Simulation summary

Formula; Symmetry; Functional; Remark; Result
rhombohedral FeY₄As₄O; R3̄m; r²SCAN+rVV10; -; cell volume V (hexagonal axes, 60 atoms) 1273 Å³
orthorhombic AlPd₂Sr; Pmmn; GGA-PBEsol; -; "volume of the unit cell (8 atoms) 172.4 Å³; volume per atom 21.55 Å³"
tetragonal PtRh₂Nb₃; P4/mmm; OFR2; -; "unit cell volume 93.45 Å³; number of atoms in the cell 6"
tetragonal AuIrV₄; P4/mmm; TM; doubtful: the cell isn't fully relaxed; "volume of the conventional unit cell (6 atoms) 84.31 Å³; volume per atom 14.05 Å³"